DFT results

Formula & Symmetry & Method & Remark & Result \\
\hline
orthorhombic Mn-Co-Ga compound Mn$_5$Co$_6$Ga & Cmmm, No. 65 & r2SCAN & - & magnetic moment 20.05 μB per formula unit \\
La8P4Se3 & C2/m & r2SCAN+rVV10 & - & magnetic moment per formula unit 0.00 μB \\
LaNiO2 & P4/mmm & r2SCAN+rVV10 & in its own antiferromagnetic order & total spin moment 0.00 μB per formula unit \\
BaMn2O4 & P21/m & r2SCAN+U & - & total spin moment per formula unit 0.00 μB \\
trigonal Ru-Co-Ni compound Ru$_3$Co$_2$Ni & P-3m1, No. 164 & revPBE & another spin order may be lower & magnetic moment 3.00 μB/formula unit \\
orthorhombic CrSeI & Pmmn, No. 59 & r2SCAN & the magnetic order is undecided & magnetic moment 3.0 μB per formula unit \\
Ba2AgRuO5 & P4/mmm & r2SCAN & - & total magnetic moment 0.00 μB per formula unit \\
tetragonal La-Ga-Sn compound LaGa$_5$Sn & P4/nmm, No. 129 & r2SCAN & - & magnetic moment 0.00 μB per formula unit \\
cubic Li-Rh-Al compound LiRh$_2$Al & Fm-3m, No. 225 & r2SCAN & - & magnetic moment 0.00 μB/formula unit \\
tetragonal Sr-Cd-In compound SrCd$_2$In$_2$ & I4/mmm, No. 139 & r2SCAN & - & total magnetic moment per formula unit 0.00 μB \\
TaVSn2Se8 & P-1 & HSE06 & another spin order may be lower & magnetic moment 1.95 μB per formula unit \\
monoclinic Ba$_2$MnSiO$_6$ & P2$_1$/m, No. 11 & r2SCAN+U & the magnetic order is undecided & net magnetic moment 3.0 μB/formula unit \\
orthorhombic Nb-Co-Ti compound NbCo$_6$Ti$_5$ & Cmmm, No. 65 & PBEsol & another spin order may be lower & magnetic moment per formula unit 5.08 μB \\
SrPbF6 & R-3 & r2SCAN & - & net moment 0.00 μB/formula unit \\
tetragonal Cs2KBiF6 & I4/m & r2SCAN & - & total magnetic moment per formula unit 0.00 μB \\
rhombohedral BaCo$_2$As$_2$O$_8$ & R-3, No. 148 & PBE+U & - & total spin moment per formula unit 6.01 μB \\
orthorhombic Hf-V-Ag compound Hf$_5$VAg$_4$ & Cmmm, No. 65 & r2SCAN & - & magnetic moment per formula unit 0.09 μB \\
inverse spinel CoGa$_2$O$_4$ & Imma, No. 74 & PBE & in its own antiferromagnetic order & total magnetic moment 0.00 μB/formula unit \\
monoclinic lanthanum zinc titanium oxide La$_2$ZnTiO$_6$ & C2/m, No. 12 & HSE06 & - & total magnetic moment 0.00 μB per formula unit \\
trigonal MnCrSbO$_6$ & P312, No. 149 & PBE & - & magnetic moment per formula unit 0.00 μB \\
β-HfMo$_2$O$_8$ & - & HSE06 & - & magnetic moment 0.00 μB/formula unit \\
Sr2AuBi & Fm-3m & r2SCAN+rVV10 & - & net magnetic moment 0.00 μB per formula unit \\
monoclinic NiZnSSe & Cm, No. 8 & PBEsol & - & magnetic moment 0.00 μB/formula unit \\
cubic Fe-Pt compound FePt & Pm-3m, No. 221 & revTPSS & not the ground state & net magnetic moment 3.43 μB per formula unit \\